Simulation summary

According to DFT-r2SCAN, TaCu5Au4 (space group P4/mmm, #123) has a DOS at EF with SOC of 0.37 per eV per atom.

At the DFT (LDA) level, C4H6N2S2Sn (space group Pmmn, #59) (at p = 4 GPa) shows a computed band gap Eg of 3.4 eV.

At the r2SCAN+rVV10 with HSE06 band edges level, the point defect H_{i} in cadmium tin diphosphide chalcopyrite (remark: further charges may be stable) shows a transition level ε(+/-) measured from the VBM of 1.14 eV and a transition level ε(+/-) measured down from the CBM of 0.06 eV.

At the DFT-r2SCAN level, Gd3CdAlS7 (space group P6_3, #173) shows a phonon cutoff frequency of 474 cm^-1, a highest zone-center longitudinal optical phonon frequency of 473 cm^-1, a phonon band centre of 197 cm^-1, a Debye temperature ΘD based on the mean phonon frequency ⟨ω⟩ of 378 K, a largest phonon band gap of 66 cm^-1 and a zero-point energy (ZPE) of 36.6 meV per atom.

At the DFT-HSE06 level, the Rh(3d5/2) photoemission peak of Y6Ru5Rh (space group Cmmm, #65) shows a XPS binding energy referenced to EF of 304.71 eV.

At the r2SCAN+rVV10 level, chalcopyrite AISe shows a D_calc of 5.73 g/cm^3, a decomposition energy ΔEd (compound minus competing phases) of -18 meV per atom and an E_coh per atom of 3.30 eV/atom. Experimentally, it has a density of 5.81 g/cm³ (chalcopyrite, X-ray) and a cohesive energy of 3.122 eV per atom (heat of atomization).

According to DFT-r2SCAN, HfVCu2Ge4 (space group P4mm) has a volume per atom of 15 Å³ per atom.

At the r2SCAN+rVV10 level, C26H40P2 (space group P-1, #2) shows an average Bader volume per C atom of 10.2 Å³, an average Bader volume per H atom of 6.9 Å³ and an average Bader volume per P atom of 19.0 Å³.